First-principles data

Task: estimate the r2SCAN result for NaSr3Zn5 (space group No. 43).
Answer: magnetic moment 0.00 μB/formula unit

Task: estimate the HSEsol result for CaSn2GeO7 (space group Cmcm).
Answer: magnetic moment 0.00 μB/formula unit

Q: What does r2SCAN give for La3AcCu2O8 (space group No. 99)?
A: The magnetic moment is 0.00 μB/formula unit.

Q: What does r2SCAN+rVV10 give for YCuTe2 (space group No. 166)?
A: The magnetic moment is 0.00 μB/formula unit.